Computed values

1. H3PPd6 (P4mm), spin-orbit: if heavy: r2SCAN with the coupling to phonons linear specific heat coefficient γel (r2SCAN, incl. any SOC correction) 9.58 mJ/(mol K²)
2. Cd2In3Li3 (Immm): r2SCAN with the coupling to phonons linear specific heat coefficient γel (r2SCAN, incl. any SOC correction) 8.73 mJ/(mol K²)